DFT results

Within r2SCAN, ZnGa12Al6 (R-3, rhombohedral) is found to have a nearest neighbours (Zn–Ga) of 2.60 Å and a nearest neighbours (Ga–Al) of 2.63 Å.
GaVMo3S8 (R3m, rhombohedral) was studied in r2SCAN, where its nearest neighbours (Ga–S) equals 2.28 Å, its nearest neighbours (V–S) equals 2.30 Å and its nearest neighbours (Mo–S) equals 2.33 Å.
Ba3SrCl4F4 (P4mm) was studied in r2SCAN, where its nearest neighbours (Sr–F) equals 2.53 Å, its nearest neighbours (Ba–F) equals 2.64 Å, its nearest neighbours (Sr–Cl) equals 3.08 Å and its nearest neighbours (Ba–Cl) equals 3.17 Å.
U2CoC2H (Immm, orthorhombic) was studied in r2SCAN, where its nearest neighbours (Co–H) equals 1.79 Å, its nearest neighbours (Co–C) equals 1.96 Å and its nearest neighbours (U–C) equals 2.28 Å.
GdPd2Au3 (Imm2, orthorhombic) was studied in r2SCAN, where its nearest neighbours (Pd–Au) equals 2.69 Å and its nearest neighbours (Gd–Pd) equals 3.13 Å.
MnCoZn2 (I4/mmm, tetragonal) was studied in r2SCAN, where its nearest neighbours (Mn–Co) equals 2.58 Å and its nearest neighbours (Zn–Zn) equals 2.58 Å.
Mg3Pd2Cu (P4/mmm, tetragonal) was studied in r2SCAN, where its nearest neighbours (Mg–Cu) equals 2.71 Å and its nearest neighbours (Mg–Pd) equals 2.72 Å.
Fe4AuAl5 (P4/mmm, tetragonal) was studied in r2SCAN, where its nearest neighbours (Fe–Al) equals 2.49 Å and its nearest neighbours (Au–Al) equals 2.75 Å.
Within r²SCAN+U, BaMnFeF7 (C2/c) is found to have a nearest neighbours (Fe–F) of 1.92 Å, a nearest neighbours (Mn–F) of 2.08 Å and a nearest neighbours (Ba–F) of 2.68 Å.
Ca5Pd6Sn6 (Im-3m, cubic) was studied in r2SCAN, where its nearest neighbours (Pd–Sn) equals 2.73 Å, its nearest neighbours (Ca–Sn) equals 3.13 Å and its nearest neighbours (Ca–Pd) equals 3.25 Å.
Within r2SCAN, BaCo2AsP (I4mm, tetragonal) is found to have a nearest neighbours (Co–P) of 2.19 Å, a nearest neighbours (Co–As) of 2.31 Å and a nearest neighbours (Ba–P) of 3.38 Å.
Cu2SeF (C2/m, monoclinic) was studied in r2SCAN, where its nearest neighbours (Cu–F) equals 2.12 Å and its nearest neighbours (Cu–Se) equals 2.33 Å.
Sr(ClO2)2 (Ccce, orthorhombic) was studied in r²SCAN+rVV10, where its nearest neighbours (Cl–O) equals 1.57 Å and its nearest neighbours (Sr–O) equals 2.58 Å.
Rb3KMg2Sn2 (Pm) was studied in r2SCAN, where its nearest neighbours (Mg–Sn) equals 2.78 Å, its nearest neighbours (K–Sn) equals 3.84 Å, its nearest neighbours (Rb–K) equals 3.87 Å and its nearest neighbours (Rb–Rb) equals 3.87 Å.
Within r2SCAN, Cs3EuF7 (Cm, monoclinic) is found to have a nearest neighbours (Eu–F) of 2.18 Å and a nearest neighbours (Cs–F) of 2.89 Å.
Au7Al5 (C2/m, monoclinic) was studied in r2SCAN, where its nearest neighbours (Au–Al) equals 2.55 Å.
Within r2SCAN, Tl3BS3 (P2_1/m, monoclinic) is found to have a nearest neighbours (B–S) of 1.82 Å and a nearest neighbours (Tl–S) of 2.97 Å.
Cs8ZrMo6O24 (C2/m, monoclinic) was studied in r2SCAN, where its nearest neighbours (Mo–O) equals 1.74 Å, its nearest neighbours (Zr–O) equals 2.10 Å and its nearest neighbours (Cs–O) equals 2.91 Å.
MgNiSi2 (P2_1/m, monoclinic) was studied in r2SCAN, where its nearest neighbours (Ni–Si) equals 2.25 Å and its nearest neighbours (Mg–Ni) equals 2.76 Å.
Within r2SCAN, Ti4Ir3Zn (Fmmm) is found to have a nearest neighbours (Ti–Ir) of 2.67 Å and a nearest neighbours (Ti–Zn) of 2.71 Å.
Rb2PdBr4Cl2 (I4/mmm, tetragonal) was studied in r²SCAN+rVV10, where its nearest neighbours (Pd–Cl) equals 2.34 Å, its nearest neighbours (Pd–Br) equals 2.48 Å and its nearest neighbours (Rb–Cl) equals 3.59 Å.
Within r²SCAN+rVV10, ZrS2IBr (P-1, triclinic) is found to have a nearest neighbours (S–S) of 2.06 Å, a nearest neighbours (Zr–S) of 2.59 Å, a nearest neighbours (Zr–Br) of 2.71 Å and a nearest neighbours (Zr–I) of 2.95 Å.
Zr3Cu3Al2 (P63/mcm) was studied in r2SCAN, where its nearest neighbours (Al–Al) equals 2.60 Å and its nearest neighbours (Zr–Cu) equals 2.63 Å.
Zn(BF4)2 (C2/c, monoclinic) was studied in r²SCAN+rVV10, where its nearest neighbours (B–F) equals 1.34 Å and its nearest neighbours (Zn–F) equals 1.97 Å.
Within r²SCAN+U, BaInVF6 (P3m1, trigonal) is found to have a nearest neighbours (V–F) of 1.94 Å, a nearest neighbours (In–F) of 2.74 Å and a nearest neighbours (Ba–F) of 2.76 Å.
Within r2SCAN, CrMnCoGe (F-43m, cubic) is found to have a nearest neighbours (Cr–Co) of 2.51 Å, a nearest neighbours (Cr–Mn) of 2.51 Å and a nearest neighbours (Mn–Ge) of 2.51 Å.
Within r2SCAN, Pd2CuIn (P4/mmm) is found to have a nearest neighbours (Pd–Cu) of 2.75 Å and a nearest neighbours (Pd–In) of 2.75 Å.
NiGe2 (Cmce) was studied in r2SCAN, where its nearest neighbours (Ni–Ge) equals 2.47 Å.
Within r2SCAN, Ba3Bi2O6 (I4/mmm) is found to have a nearest neighbours (Bi–O) of 2.09 Å and a nearest neighbours (Ba–O) of 2.51 Å.
Within r2SCAN, Sc3Zr2Ag3 (Immm, orthorhombic) is found to have a nearest neighbours (Sc–Ag) of 2.90 Å and a nearest neighbours (Zr–Ag) of 2.96 Å.
Within r2SCAN, Y8IrCu2 (C2/m, monoclinic) is found to have a nearest neighbours (Y–Cu) of 2.73 Å and a nearest neighbours (Y–Ir) of 2.89 Å.
TbErW2N6 (C2/c) was studied in r2SCAN, where its nearest neighbours (W–N) equals 1.78 Å, its nearest neighbours (Er–N) equals 2.26 Å and its nearest neighbours (Tb–N) equals 2.35 Å.